Compound	Space group	Theory	Energy above the convex hull [meV atom⁻¹]	Cohesive energy Ec [eV/atom]	ρ_calc [g cm⁻³]	DFT+SOC formation energy [eV/atom]
orthorhombic ordered SnSe₀.₅S₁.₅	Pmn2₁	r²SCAN+rVV10	7	3.64	4.76	-0.489